Computed values

Hf$_2$As in I4/mmm by DFT (PBEsol) => unit-cell volume (12 atoms) 224.7 Å³, volume per atom 18.72 Å³
Na$_3$Tm$_2$ScO$_6$ in C2/m by r2SCAN meta-GGA => unit-cell volume 303.8 Å³, number of atoms in the cell 24